Simulation summary

Crystal & Symmetry & Method & Result & expt. \\
\hline
tetragonal Ni$_8$Ti & I4/mmm & r²SCAN & ΔE$_{hull}$ 31 meV atom⁻¹; cohesive energy 4.83 eV/atom; D(E$_F$) 0.81 per eV per atom; γ$_{band}$ 17.10 mJ/(mol K²); mass density 8.75 g cm⁻³ & - \\
triclinic Hf$_2$Sc$_{13}$ & P$\bar{1}$ & r²SCAN & ΔE$_{hull}$ 87 meV atom⁻¹; cohesive energy 4.25 eV/atom; D(E$_F$) 1.15 per eV per atom; γ$_{band}$ 40.6 mJ/(mol K²); mass density 4.33 g cm⁻³; formation energy with SOC 0.084 eV/atom & - \\
monoclinic Ag$_2$Pd$_8$Fe & C2/m & r²SCAN & ΔE$_{hull}$ 17 meV atom⁻¹; cohesive energy 4.02 eV/atom; D(E$_F$) 0.63 per eV per atom; γ$_{band}$ 16.4 mJ/(mol K²); mass density 11.2 g cm⁻³ & - \\
tetragonal Ga$_4$InPd$_3$Ba$_2$ & P$\bar{4}$m2 & r²SCAN & ΔE$_{hull}$ 66 meV atom⁻¹; cohesive energy 3.64 eV/atom; D(E$_F$) 0.68 per eV per atom; γ$_{band}$ 16.1 mJ/(mol K²); mass density 7.36 g cm⁻³ & - \\
MgRh2P & Cmcm & r²SCAN & ΔE$_{hull}$ 43 meV atom⁻¹; cohesive energy 4.74 eV/atom; D(E$_F$) 0.38 per eV per atom; γ$_{band}$ 3.56 mJ/(mol K²); mass density 7.62 g cm⁻³ & - \\
monoclinic Au$_4$ZrMg & C2/m & r²SCAN & ΔE$_{hull}$ 30 meV atom⁻¹; cohesive energy 4.10 eV/atom; D(E$_F$) 0.35 per eV per atom; γ$_{band}$ 4.98 mJ/(mol K²); mass density 13.73 g cm⁻³; formation energy with SOC -0.608 eV/atom & - \\
SrAg & Pnma & r²SCAN & ΔE$_{hull}$ 0.0 meV atom⁻¹; cohesive energy 2.62 eV/atom; D(E$_F$) 0.52 per eV per atom; γ$_{band}$ 2.44 mJ/(mol K²); mass density 5.14 g cm⁻³ & SrAg (orthorhombic, Pnma): density = 5.13 g/cm³ (X-ray diffraction) \\
orthorhombic CrMnCuS$_4$ & Imma & r²SCAN & ΔE$_{hull}$ 0.0 meV atom⁻¹; cohesive energy 4.07 eV/atom; D(E$_F$) 0.19 per eV per atom; γ$_{band}$ 3.22 mJ/(mol K²); mass density 4.16 g cm⁻³ & - \\
rhombohedral Al$_8$La$_3$Ca & R3m & r²SCAN & ΔE$_{hull}$ 4 meV atom⁻¹; cohesive energy 4.04 eV/atom; D(E$_F$) 0.68 per eV per atom; γ$_{band}$ 19.3 mJ/(mol K²); mass density 4.21 g cm⁻³ & - \\
tetragonal Ir$_4$YLaSi$_4$ & P4/mmm & r²SCAN & ΔE$_{hull}$ 0.0 meV atom⁻¹; cohesive energy 6.67 eV/atom; D(E$_F$) 0.35 per eV per atom; γ$_{band}$ 8.2 mJ/(mol K²); mass density 10.82 g cm⁻³; formation energy with SOC -1.133 eV/atom & - \\
CaCo4In6 & I-42m & r²SCAN & ΔE$_{hull}$ 81 meV atom⁻¹; cohesive energy 3.30 eV/atom; D(E$_F$) 0.15 per eV per atom; γ$_{band}$ 4.0 mJ/(mol K²); mass density 7.34 g cm⁻³ & - \\
BaIn2Ge2 & P-3m1 & r²SCAN & ΔE$_{hull}$ 0.0 meV atom⁻¹; cohesive energy 3.36 eV/atom; D(E$_F$) 0.07 per eV per atom; γ$_{band}$ 0.85 mJ/(mol K²); mass density 5.97 g cm⁻³ & - \\
Cu2Si & Cmmm & r²SCAN & ΔE$_{hull}$ 105 meV atom⁻¹; cohesive energy 4.11 eV/atom; D(E$_F$) 0.26 per eV per atom; γ$_{band}$ 1.80 mJ/(mol K²); mass density 7.21 g cm⁻³ & - \\
Y2Ru5Zn5 & Pmmm & r²SCAN & ΔE$_{hull}$ 73 meV atom⁻¹; cohesive energy 4.12 eV/atom; D(E$_F$) 0.64 per eV per atom; γ$_{band}$ 18.1 mJ/(mol K²); mass density 8.48 g cm⁻³ & - \\
Pd4Ge & Cmmm & r²SCAN & ΔE$_{hull}$ 29 meV atom⁻¹; cohesive energy 4.39 eV/atom; D(E$_F$) 0.38 per eV per atom; γ$_{band}$ 4.45 mJ/(mol K²); mass density 10.47 g cm⁻³ & - \\
tetragonal Zn$_2$Pt$_2$Ba & I4/mmm & r²SCAN & ΔE$_{hull}$ 27 meV atom⁻¹; cohesive energy 3.97 eV/atom; D(E$_F$) 0.34 per eV per atom; γ$_{band}$ 4.00 mJ/(mol K²); mass density 10.46 g cm⁻³; formation energy with SOC -0.668 eV/atom & - \\
LaY2Ga6 & P6/mmm & r²SCAN & ΔE$_{hull}$ 11 meV atom⁻¹; cohesive energy 4.02 eV/atom; D(E$_F$) 0.39 per eV per atom; γ$_{band}$ 8.19 mJ/(mol K²); mass density 6.20 g cm⁻³ & - \\
orthorhombic Zn$_4$PdTi$_5$ & Pmmm & r²SCAN & ΔE$_{hull}$ 16 meV atom⁻¹; cohesive energy 3.66 eV/atom; D(E$_F$) 0.57 per eV per atom; γ$_{band}$ 13.4 mJ/(mol K²); mass density 6.56 g cm⁻³ & - \\
monoclinic CuMg$_2$Sr$_2$ & C2/c & r²SCAN & ΔE$_{hull}$ 102 meV atom⁻¹; cohesive energy 2.18 eV/atom; D(E$_F$) 0.69 per eV per atom; γ$_{band}$ 8.15 mJ/(mol K²); mass density 3.13 g cm⁻³ & - \\
orthorhombic Ni$_2$Sc$_2$Y & Cmc2$_1$ & r²SCAN & ΔE$_{hull}$ 74 meV atom⁻¹; cohesive energy 4.59 eV/atom; D(E$_F$) 0.94 per eV per atom; γ$_{band}$ 11.10 mJ/(mol K²); mass density 5.01 g cm⁻³ & - \\
orthorhombic Y$_3$Si$_4$ & Cmcm & r²SCAN & ΔE$_{hull}$ 43 meV atom⁻¹; cohesive energy 5.19 eV/atom; D(E$_F$) 0.29 per eV per atom; γ$_{band}$ 4.83 mJ/(mol K²); mass density 4.37 g cm⁻³ & - \\
VO2Te & C2/m & r2SCAN+U & ΔE$_{hull}$ 334 meV atom⁻¹; D(E$_F$) 0.31 per eV per atom; γ$_{band}$ 2.92 mJ/(mol K²); mass density 6.22 g cm⁻³; formation energy with SOC -1.512 eV/atom & - \\
Ti4Rh2Zn3 & C2/m & r²SCAN & ΔE$_{hull}$ 116 meV atom⁻¹; cohesive energy 4.21 eV/atom; D(E$_F$) 0.56 per eV per atom; γ$_{band}$ 11.79 mJ/(mol K²); mass density 7.28 g cm⁻³ & - \\
GaAl4 & R-3m & r²SCAN & ΔE$_{hull}$ 36 meV atom⁻¹; cohesive energy 3.41 eV/atom; D(E$_F$) 0.40 per eV per atom; γ$_{band}$ 4.75 mJ/(mol K²); mass density 3.65 g cm⁻³ & - \\
tetragonal Zn$_2$BaRbF$_8$ & I$\bar{4}$ & r²SCAN & ΔE$_{hull}$ 112 meV atom⁻¹; cohesive energy 3.85 eV/atom; D(E$_F$) 0.72 per eV per atom; γ$_{band}$ 20.4 mJ/(mol K²); mass density 4.05 g cm⁻³ & - \\
AlB2-type Ga$_2$Ca & P6/mmm & r²SCAN & ΔE$_{hull}$ 20 meV atom⁻¹; cohesive energy 3.17 eV/atom; D(E$_F$) 0.45 per eV per atom; γ$_{band}$ 3.21 mJ/(mol K²); mass density 4.35 g cm⁻³ & - \\
trigonal CrMo$_6$W$_2$ & P$\bar{3}$m1 & r²SCAN & ΔE$_{hull}$ 66 meV atom⁻¹; cohesive energy 5.85 eV/atom; D(E$_F$) 0.51 per eV per atom; γ$_{band}$ 10.89 mJ/(mol K²); mass density 11.97 g cm⁻³; formation energy with SOC 0.068 eV/atom & - \\
LaPd2Cu3 & P6/mmm & r²SCAN & ΔE$_{hull}$ 21 meV atom⁻¹; cohesive energy 4.41 eV/atom; D(E$_F$) 0.23 per eV per atom; γ$_{band}$ 3.30 mJ/(mol K²); mass density 9.03 g cm⁻³ & - \\
rhombohedral Sn$_2$Cu$_2$Mg$_2$La & R$\bar{3}$m & r²SCAN & ΔE$_{hull}$ 46 meV atom⁻¹; cohesive energy 3.48 eV/atom; D(E$_F$) 0.24 per eV per atom; γ$_{band}$ 3.92 mJ/(mol K²); mass density 5.96 g cm⁻³; formation energy with SOC -0.388 eV/atom & - \\
cubic GaRh & P2$_1$3 & r²SCAN & ΔE$_{hull}$ 67 meV atom⁻¹; cohesive energy 4.80 eV/atom; D(E$_F$) 0.21 per eV per atom; γ$_{band}$ 0.98 mJ/(mol K²); mass density 10.22 g cm⁻³ & - \\
monoclinic ZnBa$_2$Ge$_2$ & C2/m & r²SCAN & ΔE$_{hull}$ 73 meV atom⁻¹; cohesive energy 3.23 eV/atom; D(E$_F$) 0.04 per eV per atom; γ$_{band}$ 0.45 mJ/(mol K²); mass density 5.68 g cm⁻³ & - \\
Ca4In3 & R-3m & r²SCAN & ΔE$_{hull}$ 59 meV atom⁻¹; cohesive energy 2.69 eV/atom; D(E$_F$) 0.45 per eV per atom; γ$_{band}$ 7.42 mJ/(mol K²); mass density 3.76 g cm⁻³ & - \\